Task: estimate the r²SCAN+rVV10 result for SrZnAsI [R-3m].
Answer: calculated band gap 0.8 eV

Q: What does Eliashberg theory (on r²SCAN's linear response, with PBEsol's spin-orbit correction) give for orthorhombic RuHfP [Pnma, no. 62]?
A: The coherence length without defects in r2SCAN, with any correction for spin-orbit coupling is 16 nm and the product of λ and the phonons' mean square energy in r2SCAN, with any correction for spin-orbit coupling is 468 meV².

Q: What does DFT-r2SCAN give for hexagonal Hf$_4$SbAsP$_2$ [P$\bar{6}$m2, no. 187]?
A: The energy of formation is -1.2 eV/atom.

Task: estimate the r²SCAN-L result for full-Heusler TiRu$_2$Ge.
Answer: energy of formation -0.7 eV/atom

Task: estimate the DFT-HSE06 result for orthorhombic SrLiSb [Pnma, no. 62].
Answer: calculated band gap 1.2 eV

Q: What does DFT-r2SCAN give for monoclinic NiFeAs$_4$ [P2/m, no. 10]?
A: The electrons per atom (filled shells, Fe 3d) is 7.0, the band centre from the Fermi level (filled shells, Fe 3d) is -2.03 eV, the electrons per atom (filled shells, Ni 3d) is 8.7, the band centre from the Fermi level (filled shells, Ni 3d) is -2.88 eV, the electrons per atom (filled shells, As 4s) is 1.7 and the band centre from the Fermi level (filled shells, As 4s) is -11.31 eV.

Q: What does DFT-r2SCAN give for monoclinic MoCaB$_3$ [P2$_1$/m, no. 11]?
A: The resistivity times mean free path along worst axis is 35.6 ×10⁻¹⁶ Ω m².

Q: What does DFT-r2SCAN give for Heusler SnNbCo$_2$?
A: The density is 9.36 g/cm³, the cohesive energy is 4.92 eV/atom and the states at Fermi level is 0.348 per eV per atom.
As measured, SnNbCo2 (Fm-3m) has a density of 9.43 g/cm³ (AlCu2Mn type, X-ray density).